LiMoO2 (F-43m)
functional: HSE06
net magnetic moment: 0.00 μB per formula unit

TiVB2 (Amm2, #38)
functional: r2SCAN
net moment per formula unit: 0.00 μB

Cr2InGaO8 (Imm2)
functional: r2SCAN
remark: another spin order may be lower
total spin moment: 2.00 μB per formula unit

Ge2Si11 (Pnma, #62)
functional: HSE06
net magnetic moment: 0.00 μB/formula unit